Simulation summary

We ran DFT-r2SCAN on the yttrium 3d core state in YTi$_{2}$Al$_{20}$ [No. 227] (reference: yttrium, in space group 194) and found that its core-level binding energy referenced to the Fermi level is 156.29 eV, its shift in binding energy is 0.49 eV, its initial-state contribution to the binding energy shift is 0.25 eV and its final-state part of the XPS binding energy shift is 0.24 eV.
We ran DFT-r2SCAN on LaPuS3 [Pnma] and found that its maximum spin moment within an atomic sphere is 4.73 μ_B.
We ran r²SCAN+rVV10 on La$_{2}$Bi [No. 139] and found that its phonon cut-off frequency ν$_{max}$ is 116 cm-1, its ⟨ω$_{ph}$⟩ is 83 cm-1, its θ$_{D}$ (from mean phonon frequency) is 158 K, its largest gap in the vibrational density of states (VDOS) is 0 cm-1, its zero-point vibrational energy is 15.4 meV atom⁻¹ and its constant-volume specific heat capacity at 298 K is 0.152 J/(g K).
When V$_{2}$WO$_{8}$ [No. 8] is calculated with DFT-r2SCAN, the C44 is 37.4 GPa, the C55 is 50.4 GPa, the C66 is 58.1 GPa, the C15 is 7.8 GPa, the C25 is -4.1 GPa and the C35 is -2.2 GPa.